{"compound": "wurtz-stannite Li2CdSiS4", "method": "r2SCAN+rVV10", "magnetic moment [μB per atom]": 0.0}
{"compound": "Au (111)/GaN (10−10) interface", "method": "r2SCAN+rVV10", "remark": "this method failed its lab check", "interface separation energy [J m⁻²]": 1.68, "min(W_sep, 2γ_metal) [J m⁻²]": 1.68, "wetting angle [deg]": 68}
{"compound": "CdSiN2", "space_group": "I-42d", "method": "r2SCAN", "formation enthalpy [eV/atom]": -0.7}
{"compound": "trigonal CaAg5SbO6", "space_group": "P-31c", "method": "r2SCAN", "calculated bandgap energy [eV]": 0.6}
{"compound": "monoclinic ZnMnF4", "space_group": "P21/c", "method": "r2SCAN+U and HSE06", "max. polar LO freq. [cm⁻¹]": 506}
{"compound": "tetragonal BaZnIn2Al", "space_group": "I-4m2", "method": "r2SCAN", "reflectivity (450 nm) [%]": 59, "reflectivity (550 nm) [%]": 58, "reflectivity (633 nm) [%]": 59, "reflectivity (650 nm) [%]": 59}
{"compound": "orthorhombic K2NaPuO5", "space_group": "Immm", "method": "r2SCAN+U", "volume per atom [Å³/atom]": 17}
{"compound": "monoclinic Y4RuAu", "space_group": "C2/c", "method": "r2SCAN", "remark": "metallic, and in good metals electrons carry most of the heat", "bulk modulus divided by modulus of rigidity": 2.43, "P-wave velocity VP [km s⁻¹]": 3.66, "shear wave velocity [km s⁻¹]": 1.88, "average speed of sound [km s⁻¹]": 2.11, "Debye temperature (ΘD) [K]": 212, "minimum lattice thermal conductivity κ_min [W/mK]": 0.47}
{"compound": "(111)-oriented D03 Cu3Al surface", "system": "outermost layer half a layer of Cu, subsurface Cu and Al", "method": "r2SCAN", "E_surf [J m⁻²]": 1.8}
{"compound": "LT-TiPtGe", "system": "missing titanium atom", "method": "HSE06", "transition level ε(−2/−1) measured from the VBM [eV]": 0.59, "transition level ε(−2/−1) measured down from the CBM [eV]": 1.04, "transition level ε(−3/−2) measured from the VBM [eV]": 0.72, "transition level ε(−3/−2) measured down from the CBM [eV]": 0.91, "transition level ε(−4/−3) measured from the VBM [eV]": 0.79, "transition level ε(−4/−3) measured down from the CBM [eV]": 0.83}
{"compound": "monoclinic ThPtH", "space_group": "P21/m", "method": "r2SCAN", "Th-6d N(EF) per eV per Th atom": 0.58, "Th-5f N(EF) per eV per Th atom": 0.23, "Pt-5d N(EF) per eV per Pt atom": 0.12, "H-1s N(EF) per eV per H atom": 0.033}
{"compound": "CoF2", "space_group": "Pa-3", "system": "at 300 K", "method": "r2SCAN+U", "lattice thermal conductivity (kL) [W/mK]": 5.7, "isotopically pure κph [W/mK]": 5.7, "polycrystalline lattice thermal conductivity (100 nm grain size) [W/mK]": 4.5, "lattice thermal diffusivity [mm²/s]": 1.7, "constant-volume volumetric heat capacity ρc_v [MJ/(m³ K)]": 3.30, "heat-capacity-weighted anharmonic linewidth (% of frequency)": 3.0}